[r2SCAN shifted to the HSE06 gap + spin-orbit coupling] Pb2As3O6Cl [Pnma]: lowest photon energy with direct absorption coefficient α_dir ≥ 1 μm⁻¹ = 4.30 eV, calculated energy difference ΔE (absorption onset minus band gap) = 0.05 eV, lowest photon energy with direct absorption coefficient α_dir ≥ 10 μm⁻¹ = 4.72 eV, direct optical absorption coefficient α at λ = 589 nm = 0.00 per μm, ideal PCE at 0.5 μm absorber thickness (direct transitions only) = 0.0 %